{"formula": "CuMg2IrO6", "sg": "P21/c", "xc": "r2SCAN+U", "cell volume V (Z = 2) [Å³]": 207.4}
{"formula": "ZrCu", "sg": "Pm-3m", "xc": "PET-OMat-S (machine-learned potential)", "cell volume (2 atoms) [Å³]": 34.80, "volume per atom [Å³]": 17.40}
{"formula": "Sn2PtS6", "sg": "C2/m", "xc": "r2SCAN+D3(BJ)", "conventional cell volume (18 atoms) [Å³]": 389.6}
{"formula": "BaNi3Si", "sg": "P4/nmm", "xc": "r2SCAN+rVV10", "cell volume V [Å³]": 168.0, "number of formula units Z": 2, "volume per atom [Å³]": 16.80}
{"formula": "CaMgAgAuCd", "sg": "C2221", "xc": "PET-OMAD-S (machine-learned potential)", "volume of the conventional unit cell [Å³]": 443.6, "number of formula units Z": 4}
{"formula": "SbAsTe3", "sg": "P21/m", "xc": "r2SCAN", "unit cell volume [Å³]": 328.3, "number of formula units Z": 2}
{"formula": "Ag2MgSnCl6", "sg": "R3", "xc": "PET-MAD-S 1.6 (machine-learned potential)", "cell volume (hexagonal axes, 30 atoms) [Å³]": 741.0}
{"formula": "Si3C", "sg": "P3m1", "xc": "PBEsol", "cell volume V (Z = 3) [Å³]": 178.1}
{"formula": "uvarovite (Ca3Cr2Si3O12)", "xc": "revPBE", "cell volume V [Å³]": 1819, "number of atoms in the cell": 160}
{"formula": "Cs2NiO3", "sg": "Cmcm", "xc": "r2SCAN+U", "volume of the unit cell [Å³]": 456.0, "number of atoms in the cell": 24, "volume per atom [Å³]": 19.00}
{"formula": "BaCu2O2", "sg": "I41/amd", "xc": "r2SCAN", "unit cell volume [Å³]": 329.4, "number of formula units Z": 4}
{"formula": "Mg2PbF6", "sg": "P-31m", "xc": "PBEsol", "volume of the unit cell (9 atoms) [Å³]": 125.4}